Simulation summary

compound  symmetry  functional  fraction of the lattice thermal conductivity from wave-like tunneling at 300 K in r2SCAN with a Hubbard U correction [%]  lattice thermal conductivity anisotropy κ_max/κ_min at 300 K (r2SCAN+U, BTE)  lattice thermal conductivity along the least conductive direction at 300 K (BTE, r2SCAN+U) [W/m·K]  mean fractional phonon linewidth ⟨Γ/ω⟩ at T = 300 K from r²SCAN+U [%]  Tr(κph)/3 at 300 K from the phonon Boltzmann equation at the r2SCAN+U level [W/m·K]
barium molybdate  P2₁/c  Boltzmann equation in r2SCAN+U  38  1.71  0.77  5.2  1.00